AgMgGaSe3 (Cm, no. 8) was studied in r2SCAN+rVV10, where its Ga-site Vzz equals -5.02 ×10²¹ V/m², its electric field gradient asymmetry η at the gallium nucleus equals 0.27, its Ga NQCC (absolute value) equals 20.8 MHz and its highest-frequency Ga NQR line equals 10.5 MHz.
an In2S3 (001)/AgScSe2 (10-14) stack was studied in r2SCAN+rVV10 with HSE06 band edges, where its valence-band offset (film minus the substrate) equals -1.42 eV and its conduction-band offset (film minus the substrate) equals -0.835 eV.
Within r2SCAN+rVV10, ZnHfN2(010) (Pna21, no. 33) is found to have a surface ionization energy (IE) calculated with a semilocal XC functional of 4.47 eV and a surface semi-local DFT electron affinity (EA) of 1.58 eV.
Zr2VMn3 (P63/mmc) (double counting: fixed, bands: pbesol, kelvin: 600) was studied in PBEsol+DMFT at 600 K with a fixed double counting, paramagnetic, where its Eg (DMFT, paramagnetic) equals 0.0 eV, its ratio of the DMFT effective mass to the band mass equals 2.20, its γ per formula unit (DMFT) equals 46.5 mJ/(mol K²), its maximum persistent local magnetic moment along one axis in the paramagnetic state (DMFT) equals 1.20 Bohr magnetons and its largest DMFT instantaneous on-site magnetic moment (z component) equals 2.46 Bohr magnetons.
Ni3Zn2 (Fdd2) was studied in r2SCAN, where its E_form equals -0.10 eV atom⁻¹.
Within r2SCAN, Hf2TiN2 (C2/m, no. 12) is found to have a DOS at the Fermi level of 0.37 per eV per atom.
Within r2SCAN+U with the gap of HSE06, with independent particles, Sc3VO6 (R-3, no. 148) is found to have a k_film(193 nm) of 0.16 and a film refractive index at 193 nm of 2.53.
Within r2SCAN, CuB4O7 (Cmcm) is found to have an effective mass of holes in the b direction of 3.2 m0 and a m*h,∥c of 40 m0.
Ca3Pd2Au7 (R-3m, no. 166) was studied in r2SCAN, where its reflectance at 450 nm equals 56 %, its reflectance at 550 nm equals 54 %, its reflectance at 633 nm equals 58 % and its reflectance at 650 nm equals 60 %.
Ni2RhGe (P4/mmm, no. 123) was studied in r2SCAN, where its Ni-site Vzz equals 2.18 ×10²¹ V/m², its electric field gradient asymmetry η at the nickel nucleus equals 0.98, its Ni NQCC (absolute value) equals 8.53 MHz, its highest-frequency Ni NQR line equals 4.90 MHz, its Rh-site Vzz equals -9.09 ×10²¹ V/m² and its electric field gradient asymmetry η at the rhodium nucleus equals 0.00.
Within r2SCAN+rVV10, La2MgCoSb (P4/mmm, no. 123) is found to have a La 5d orbital occupancy per atom of 2.4, a barycentre of the filled part of the La 5d band referenced to the Fermi energy of -2.21 eV, a La 4f orbital occupancy per atom of 0.3, a barycentre of the filled part of the La 4f band referenced to the Fermi energy of -1.30 eV, a Co 3d orbital occupancy per atom of 8.0 and a barycentre of the filled part of the Co 3d band referenced to the Fermi energy of -1.83 eV.
Within B3LYP, NaLiAlBTe4 (I-4) is found to have a net magnetization of 0.00 μB/atom.
Within r2SCAN+rVV10, C13H14O5 (P21, no. 4) is found to have an elastic tensor component C11 of 24.9 GPa, an elastic tensor component C12 of 7.0 GPa, an elastic tensor component C13 of 7.9 GPa, an elastic tensor component C22 of 38.0 GPa, an elastic tensor component C23 of 16.2 GPa and an elastic tensor component C33 of 17.8 GPa.
YAgHfS4 (Imma, no. 74) was studied in r2SCAN, where its me* along a equals 0.34 m0, its electron effective mass along the b axis equals 0.36 m0 and its electron effective mass along the c axis equals 0.82 m0.
Within HSE06, tetragonal LiYO2 (I41/amd, no. 141) is found to have a computed bandgap of 5.97 eV.
TaW2Ti (Pm, no. 6) was studied in r2SCAN+SOC, where its E_form equals -0.02 eV atom⁻¹.
BaGa2GeS6 (P1, no. 1) (evaluated at temperature T = 600 K) was studied in r2SCAN, where its phonon thermal conductivity (κph) equals 0.55 W/mK, its kL (no isotope scattering) equals 0.56 W/mK, its lattice thermal conductivity at a grain size of 100 nm equals 0.51 W/mK, its lattice heat diffusivity equals 0.33 mm²/s, its volumetric specific heat at constant volume equals 1.70 MJ/(m³ K) and its heat-capacity-weighted anharmonic linewidth (% of frequency) equals 5.8.
Within r2SCAN+rVV10 with HSE06 band edges, Ni on As's site in CsAsSe2 (Pbca) is found to have a (0/−) acceptor level above the valence band of 0.53 eV, a (0/−) acceptor level below the conduction band of 1.47 eV, a (−/2−) double acceptor level above the valence band of 1.88 eV and a (−/2−) double acceptor level below the conduction band of 0.12 eV.
Negative charge carriers (e⁻) in Na2BeF4 (P21/c, no. 14) was studied in HSE06 + SOC, where its peak τ-scaled power factor σS²/τ at room temperature equals 3.3 ×10¹⁰ W/(m K² s), its peak τ-scaled power factor σS²/τ at 600 K equals 9.3 ×10¹⁰ W/(m K² s) and its peak τ-scaled power factor σS²/τ at 900 K equals 17 ×10¹⁰ W/(m K² s).
Within r2SCAN, Y2Ga3Sn3 (Pmmm, no. 47) is found to have an ε1 at 633 nm of -18 and an Im(ε) at 633 nm of 29.
Within r2SCAN+U, CuTi3Sn2(PO4)6 (P1, no. 1) is found to have an E above hull of 39 meV atom⁻¹, a density ρ of 3.61 g/cc and a heat of formation with spin-orbit effects included of -2.522 eV atom⁻¹.
Ti4ON4(130) (I4/m, no. 87) was studied in r2SCAN+rVV10, where its electron work function equals 3.31 eV.
Within r2SCAN, Sr5Mg18Si13 (P-62m) is found to have a Si 3p orbital occupancy per atom of 4.3 and a barycentre of the filled part of the Si 3p band referenced to the Fermi energy of -2.63 eV.
Na2CdZnF6 (Fm-3m, no. 225) was studied in HLE16, where its electron effective mass equals 0.59 m0.